{"formula": "TiNiB4", "sg": "Cmmm", "xc": "HSE", "remark": "doubtful: it includes the strain energy of another functional's geometry", "enthalpy of formation [eV/atom]": -0.5}
{"formula": "LaV3O9", "sg": "C222_1", "xc": "r²SCAN", "electron Fröhlich coupling constant": 5.43, "E_b (electron polaron) [meV]": 314, "electron polaron mass [mₑ]": 16, "Fröhlich polaron coupling constant for holes": 6.45, "mean polar LO phonon energy [meV]": 54}
{"formula": "Tl3Mn2NpSe6", "sg": "C2/m", "xc": "r2SCAN+rVV10", "absolute local spin moment on Mn including SOC [μ_B]": 4.22, "absolute local spin moment on Np including SOC [μ_B]": 2.96, "total spin moment M_spin with spin–orbit coupling (SOC) [μB per formula unit]": 11.87}
{"formula": "Sc2MgRh2", "sg": "Immm", "xc": "r²SCAN", "volume [Å³ per atom]": 18}
{"formula": "NaMnSi2O6", "sg": "C2/c", "case": "at 300 K", "xc": "r2SCAN+U", "wavenumber below which vibrational modes carry 50% of the heat current [cm-1]": 82, "wavenumber below which vibrational modes carry 90% of the heat current [cm-1]": 282}
{"formula": "PtO", "sg": "P42/mmc", "xc": "r2SCAN + spin-orbit coupling", "remark": "The undoped crystal's own electrons and holes change the coefficient by 10 μV/K or more up to 10²⁰ per cm³ at 300 K, up to 10²¹ at 600 K and up to 10²¹ at 900 K, and the second set's often at heavier doping and lower temperature too. Those values hang on the overlap, and on giving electrons and holes the same relaxation time. r2SCAN can close a real gap", "relaxation-time-normalized electrical conductivity of the undoped crystal parallel to the a axis at 300 K [×10¹⁸ per Ω m s]": 9.3, "relaxation-time-normalized electrical conductivity of the undoped crystal parallel to the a axis at 600 K [×10¹⁸ per Ω m s]": 18, "relaxation-time-normalized electrical conductivity of the undoped crystal parallel to the a axis at 900 K [×10¹⁸ per Ω m s]": 30, "conductivity-to-relaxation-time ratio (undoped, c direction, 300 K) [×10¹⁸ per Ω m s]": 5.5, "conductivity-to-relaxation-time ratio (undoped, c direction, 600 K) [×10¹⁸ per Ω m s]": 9.7, "conductivity-to-relaxation-time ratio (undoped, c direction, 900 K) [×10¹⁸ per Ω m s]": 15}
{"formula": "TiMo3Se6Te2", "sg": "Imm2", "xc": "vdW-DF-cx", "computed VBM–CBM gap [eV]": 0.0}
{"formula": "Cs2H2Cl3F", "sg": "Fmm2", "xc": "HSE", "computed smallest direct band-gap energy E_g,dir [eV]": 6.23, "computed electronic band gap E_g with SOC included [eV]": 6.22}
{"formula": "ZrTeS4", "sg": "P2/m", "case": "freestanding sheet, 1L", "xc": "LDA", "cleaving energy [J/m^2]": 0.3}
{"formula": "PdF2", "sg": "P21/c", "xc": "HSE", "computed VBM–CBM gap [eV]": 2.7}
{"formula": "uranyl dichloride", "sg": "Pnma", "case": "U_i", "xc": "r2SCAN with HSE06 band edges", "remark": "further charges may be stable", "transition level (+4/+3) above E_v [eV]": 0.51, "transition level (+4/+3) below E_c [eV]": 2.92, "triple donor level (+3/+2) above E_v [eV]": 1.05, "triple donor level (+3/+2) below E_c [eV]": 2.38, "double donor level (+2/+1) above E_v [eV]": 1.82, "double donor level (+2/+1) below E_c [eV]": 1.61}
{"formula": "Ra2H3Cl", "sg": "P-3m1", "xc": "HSE", "computed smallest direct band-gap energy E_g,dir [eV]": 3.58, "computed electronic band gap E_g with SOC included [eV]": 3.35, "computed E_g^dir (with SOC) [eV]": 3.57}
{"formula": "Cs2S2", "sg": "Immm", "xc": "r2SCAN+rVV10 and r2SCAN", "mean polar LO phonon energy [meV]": 20}
{"formula": "MgInPuCl6", "sg": "P-31c", "xc": "r2SCAN+U", "E_above_hull [meV per atom]": 38, "density ρ [g/cm3]": 3.55}
{"formula": "K2Cu3PdF12", "sg": "C2", "xc": "r2SCAN+U", "avg. Bader vol. (K) [Å³]": 23.2, "avg. Bader vol. (Cu) [Å³]": 9.0, "avg. Bader vol. (Pd) [Å³]": 10.5, "avg. Bader vol. (F) [Å³]": 15.0}
{"formula": "SrNi4Sn2", "sg": "I4/mcm", "case": "(101) slab, thickness t = 8.2 Å", "xc": "GGA-PBEsol", "density of states N(E) averaged over approximately E_F ± 0.2 eV [states/eV per atom]": 0.763}
{"formula": "Cu2IrO6", "sg": "Pnnm", "xc": "r²SCAN", "L*": 80, "CIE a*": -1, "b* (CIELAB color)": 1, "C*_ab": 2}
{"formula": "CoCr2Ti3(PO4)6", "sg": "P1", "xc": "r2SCAN+U shifted to the HSE06 gap", "n_∞": 1.85, "optical permittivity ε_opt": 3.44, "refractive index at 589 nm": 1.83, "zero-frequency electronic birefringence Δn(0)": 0.075, "optical anisotropy Δn (589 nm)": 0.254, "threshold energy for direct absorption of 1 per micrometer [eV]": 1.89}
{"formula": "CsKCdCl4", "sg": "P2_1/m", "xc": "r2SCAN+rVV10", "number of electrons in occupied 3p states per Cl atom": 5.7, "DOS-weighted average of E − E_VBM over occupied Cl 3p states [eV]": -1.05}
{"formula": "Fm-3m Pt(110)/Pm-3m PrHg(110), coincidence cell 4", "xc": "r2SCAN+rVV10", "work of separation [J/m^2]": 4.45, "minimum interfacial distance [Å]": 2.63, "contact potential difference Φ(Pt) − Φ(PrHg) [eV]": 2.15}
{"formula": "LaCrAl4", "sg": "Pmma", "xc": "r²SCAN", "enthalpy of formation [eV/atom]": -0.3}
{"formula": "Ba6Pt2NBr3", "sg": "C2/m", "xc": "r2SCAN+rVV10", "L*": 52, "CIE a*": 0.00, "b* (CIELAB color)": -3, "C*_ab": 3}
{"formula": "BaLu2Te4", "sg": "Pnma", "case": "temperature: 600 K", "xc": "r2SCAN+rVV10", "median free path of the heat carriers [nm]": 16, "thermal-conductivity-weighted median phonon group velocity [km/s]": 1.6, "median relaxation time of heat-carrying phonons [ps]": 8.6}
{"formula": "Cu6TiNbS8", "sg": "P-4m2", "xc": "r²SCAN", "bare plasma frequency ω_pl [eV]": 1.51, "√⟨v_F²⟩ [×10⁵ m/s]": 1.73, "ρλ [×10⁻¹⁶ Ω m²]": 40.0, "minimum plasma frequency [eV]": 1.49, "Drude plasma energy (maximum over directions) [eV]": 1.55, "product of resistivity and electron mean free path along the most favourable axis [×10⁻¹⁶ Ω m²]": 37.6}